First-principles data

Task: estimate the r²SCAN result for the (115) surface of Pt6Si5 (space group P21/m).
Answer: surface energy per unit area 1.6 J/m2

Q: What does r²SCAN give for BaTiN2 (space group P4/nmm) (at 300 K)?
A: The phonon thermal conductivity (κ<sub>ph</sub>) is 9.4 W/(m K), the phonon thermal conductivity of the isotopically pure crystal is 9.4 W/(m K), the lattice thermal conductivity at a crystallite size of 100 nm is 6.0 W/(m K), the thermal diffusivity α (lattice only) is 4.5 mm²/s, the volumetric heat capacity at constant volume is 2.06 MJ/(m³ K) and the heat-capacity-weighted relative anharmonic linewidth (% of phonon frequency) is 1.7.

Task: estimate the r²SCAN+rVV10 result for R-3c Al2O3(0001) on Pm-3m RuAl(111) (remark: this method missed its lab check).
Answer: film's static dielectric constant along the surface normal 11.3

Q: What does HSE06+BSE give for Mg<sub>2</sub>C<sub>3</sub> (space group #58) (-2% biaxial strain in the (001) plane)?
A: The binding energy of the first direct exciton is 0.713 eV, the lowest bright exciton energy is 3.050 eV and the refractive index at 589 nm including excitonic effects is 2.605.

Task: estimate the r²SCAN+rVV10 result for BiInTeS<sub>2</sub> (space group #11).
Answer: In quadrupolar coupling magnitude 251 MHz, maximum indium nuclear quadrupole resonance (NQR) frequency 41.6 MHz, tellurium electric field gradient (V<sub>zz</sub>) 25.8 ×10²¹ V/m² and asymmetry parameter η of the Te EFG tensor 0.91

Q: What does DD-RSH-CAM give for interstitial Li in NaPO3 (space group P-1) (remark: further charges may be stable)?
A: The charge-state transition level (+1/0) referenced to the VBM is 8.70 eV and the charge-state transition level (+1/0) under the CBM is 1.73 eV.

Task: estimate the r²SCAN+rVV10 result for TiF<sub>4</sub> (space group #15).
Answer: C46 -3.8 GPa

Q: What does HSE06 give for Al on Si's site next to Mg on Si's site in alpha-quartz SiO2 (space group P3221) (remark: the host may rearrange around Al_Si–Mg_Si(+1); the host may rearrange around Al_Si–Mg_Si(0))?
A: The charge-state transition level (+1/0) referenced to the VBM is 1.14 eV and the charge-state transition level (+1/0) under the CBM is 6.64 eV.

Task: estimate the PET-OMAD-S (machine-learned potential) result for LaY<sub>2</sub>In<sub>3</sub>Se<sub>6</sub> (space group #12).
Answer: shear modulus (VRH average) 18.20 GPa, Hill-averaged Young's modulus 47.43 GPa, highest Γ-point phonon frequency of the simulation cell 182.5 cm-1, excess enthalpy over a mechanical mixture of R-3m YInSe<sub>2</sub> and R-3m LaInSe<sub>2</sub> 4.727 meV atom⁻¹, Poisson's ratio (Voigt–Reuss–Hill average) 0.303 and longitudinal sound velocity v<sub>l</sub> (polycrystalline) 3.402 km/s

Q: What does r²SCAN+rVV10 give for C<sub>14</sub>H<sub>10</sub>Cl<sub>4</sub>FeO<sub>2</sub>S<sub>7</sub> (space group #2)?
A: The enthalpy of formation is -0.2 eV per atom.

Task: estimate the r²SCAN result for the (332) surface of tetragonal Mn<sub>2</sub>B.
Answer: work function 4.5 eV

Q: What does MACE-MPA-0 (machine-learned potential) give for CdSc<sub>2</sub>CSn (space group #123)?
A: The atomic volume is 18 Å³ per atom.

Q: What does r²SCAN give for Sc<sub>3</sub>Ni<sub>2</sub>PdSn<sub>3</sub> (space group #189)?
A: The reflectance dip wavelength is 570 nm and the reflectance at the local minimum of the reflection spectrum is 51 %.

Q: What does r²SCAN+SOC give for Be<sub>2</sub>GeSiAs<sub>4</sub> (space group #82)?
A: The split-off energy Δ<sub>so</sub> is 0.30 eV, the spin splitting of the valence band is 0.00 meV, the spin-orbit-induced spin splitting in the conduction band is 0.00 meV and the conduction band spin splitting parameter α<sub>c</sub> is 0.07 eV Å.

Task: estimate the r²SCAN+rVV10 result for Ba8SrSb6 (space group R-3).
Answer: Pugh's ductility index (B/G) 2.19, longitudinal wave speed c<sub>L</sub> 3.10 km/s, v<sub>t</sub> 1.65 km/s, mean sound velocity v<sub>m</sub> 1.84 km/s, Debye temperature T<sub>D</sub> 156 K and glass limit of κ<sub>lat</sub> 0.29 W/(m K)

Q: What does r²SCAN give for YFe<sub>2</sub>AlC (space group #63)?
A: The highest spin moment in any atom-centred sphere is 1.96 μB and the energy by which the best altermagnetic configuration is favored over the best non-altermagnetic one is -159 meV per magnetic atom.

Q: What does r²SCAN+rVV10 give for HgAlCl<sub>5</sub> (space group #2)?
A: The E above hull is 54 meV atom⁻¹, the E<sub>coh</sub> per atom is 2.95 eV per atom, the crystallographic density D<sub>x</sub> is 3.42 g/cm^3 and the formation energy with SOC is -1.363 eV per atom.

Q: What does a learned potential give for amorphous As48S52?
A: The dens. is 3.181 g/cm^3, the atomic number density ρ<sub>0</sub> is 36.401 atoms/nm³ and the average coordination number is 2.481.

Q: What does r²SCAN with HSE06 band edges give for a Cd vacancy in AgCd<sub>2</sub>AlS<sub>4</sub> (space group #121)?
A: The charge-state transition level (-1/-2) referenced to the VBM is 1.22 eV and the charge-state transition level (-1/-2) under the CBM is 1.25 eV.

Q: What does r²SCAN give for Mg2CrB6 (space group Pbam)?
A: The PDOS(E<sub>F</sub>) of chromium 3d orbitals per eV per atom of Cr is 0.22 and the PDOS(E<sub>F</sub>) of boron 2p orbitals per eV per atom of B is 0.082.

Task: estimate the Ziman's formula (on r²SCAN's electron-phonon coupling, with PBEsol's spin-orbit correction) result for alpha-Ta<sub>2</sub>C (spin-orbit: if heavy).
Answer: temperature coefficient of the phonon-limited resistivity at room temperature (r2SCAN, with any spin-orbit correction) 0.412 % per K

Task: estimate the r²SCAN result for La4Ni2InB6 (space group R-3m).
Answer: plasma energy ħω_p 2.21 eV, root-mean-square Fermi velocity 3.00 ×10⁵ m/s, ρλ 33.3 ×10⁻¹⁶ Ω m², lowest Drude plasma frequency 2.19 eV, Drude plasma energy (maximum over directions) 2.22 eV and resistivity × MFP along the best axis 31.9 ×10⁻¹⁶ Ω m²

Task: estimate the r²SCAN result for Y<sub>2</sub>Pd<sub>3</sub>Au<sub>2</sub> (space group #12).
Answer: average net Bader charge per Y atom 1.76 e, average net Bader charge per Pd atom -0.58 e and average net Bader charge per Au atom -0.89 e

Q: What does r²SCAN with HSE06 band edges give for substitutional P on the N site in β-GaN (in the growth that favours it most)?
A: The defect formation enthalpy with the Fermi energy at midgap is 2.49 eV.